Calculated properties

tetragonal InSc4N5 [I4/m, no. 87] / DFT-PBEsol / conventional cell volume: 228.4 Å³ / number of formula units Z: 2